r2SCAN+U predicts that triclinic Fe7V3O16 (P1) has a unit cell volume (Z = 1) of 278.7 Å³ and a volume per atom of 10.72 Å³. DFT-r2SCAN predicts that tetragonal La2PdPt4Al3 (P-4m2) has a cell volume of 194.0 Å³, a number of formula units Z of 1 and a volume per atom of 19.40 Å³. DFT-PBEsol gives HfPd6Al (Amm2) a volume of the conventional unit cell of 715.1 Å³ and a number of atoms in the cell of 48. DFT-PBEsol predicts that cubic Tl3NbSe4 (I-43m) has a unit-cell volume of 472.6 Å³ and a number of formula units Z of 2. vdW-DF-cx gives monoclinic Li2In2SiSe6 (Cc) a unit-cell volume (Z = 4) of 1099 Å³. DFT-r2SCAN gives tetragonal Mn2FeGe (I4/mmm) a volume of the unit cell of 103.9 Å³ and a number of atoms in the cell of 8. DFT-r2SCAN predicts that tetragonal Co4RhAl5 (P4/mmm) has a unit-cell volume (10 atoms) of 117.6 Å³. DFT-PBEsol gives cubic ScCu3 (Fm-3m) a unit cell volume (16 atoms) of 218.7 Å³. DFT-r2SCAN gives blue gold (AuIn2) a cell volume V (Z = 4) of 285.0 Å³ and a volume per atom of 23.75 Å³. PET-OMAD-S (machine-learned potential) gives monoclinic CuAu2Te4 (C2/m) a conventional cell volume (Z = 2) of 331.9 Å³. r2SCAN+D3(BJ) predicts that LiCuBi2O2S2 (P-4m2) has a unit-cell volume of 126.5 Å³, a number of atoms in the cell of 8 and a volume per atom of 15.81 Å³. r2SCAN+rVV10 predicts that cubic Cs2GeI6 (Fm-3m) has a unit cell volume of 1486 Å³, a number of atoms in the cell of 36 and a volume per atom of 41.27 Å³.